Computed values

| crystal | space group | functional | remark | result |
|---|---|---|---|---|
| CdCsCuS$_{2}$ | I$\bar{4}$m2 | hybrid DFT (HSE06) | - | net spin moment 0.00 Bohr magnetons per atom |
| MnMoO$_{6}$Te | P2$_{1}$2$_{1}$2 | r2SCAN+U+rVV10 | - | average vibrational frequency of the manganese atoms 186 cm-1; average vibrational frequency of the molybdenum atoms 281 cm-1; average vibrational frequency of the tellurium atoms 179 cm-1; average vibrational frequency of the oxygen atoms 426 cm-1 |
| CaIn$_{5}$Rh | P4/mmm | DFT (r2SCAN) | - | Ca 3d PDOS at E$_{F}$ (states/eV/Ca atom) 0.33; Rh 4d PDOS at E$_{F}$ (states/eV/Rh atom) 0.37; In 5s PDOS at E$_{F}$ (states/eV/In atom) 0.046; In 5p PDOS at E$_{F}$ (states/eV/In atom) 0.26 |
| Fe2Mo3O12 | Pbcn | r2SCAN+U | - | 3d-projected electron count per Fe site in the occupied bands 5.5; Fe 3d-band center vs. VBM (occupied states) -5.40 eV; 4d-projected electron count per Mo site in the occupied bands 3.4; Mo 4d-band center vs. VBM (occupied states) -3.56 eV; 2p-projected electron count per O site in the occupied bands 4.8; O 2p-band center vs. VBM (occupied states) -2.01 eV |
| PtRhTaV | Pmmm | DFT (r2SCAN) | - | d ln μ/d ln V of the magnetic moment μ 3.77; bulk modulus (K) 235 GPa |
| HfAu6Zn6 | P6/mmm | DFT (r2SCAN) | - | modulus of the zinc nuclear quadrupole coupling e²Qq/h 5.98 MHz; highest pure quadrupole resonance frequency of zinc 1.76 MHz |
| (HfO$_{2}$)$_{0.67}$(SiO$_{2}$)$_{0.27}$(TiO$_{2}$)$_{0.06}$ glass | - | r2SCAN+rVV10 | a learned potential made the glass | volumetric mass density 7.04 g/cm³ |
| SbSc | P6$_{3}$/mmc | hybrid DFT (HSE06) | - | calculated band-gap energy 0.00 eV |
| AsCa$_{2}$LiS$_{4}$Y$_{2}$ | C2/m | r2SCAN+rVV10 | - | B$_{0}$ 61 GPa |
| BaOSZn | P6$_{3}$mc | DFT (r2SCAN) | without LO-TO splitting | highest Γ-point phonon frequency 607 cm-1 |
| Cd$_{2}$PbS$_{2}$Te | Imm2 | hybrid DFT (HSE06) | - | lowest optical-branch frequency at the BZ center (negative for an imaginary mode) 30.41 cm-1 |
| Ga3AlP4 | I-42m | DFT (r2SCAN) | - | root-mean-square displacement of Ga along one axis at 298 K 0.083 angstrom; root-mean-square displacement of Al along one axis at 298 K 0.082 angstrom; root-mean-square displacement of P along one axis at 298 K 0.078 angstrom |